Calculated properties

Q: What does r2SCAN+D3(BJ) give for TeAt (P-1, No. 2)?
A: The conventional cell volume (Z = 2) is 192.6 Å³.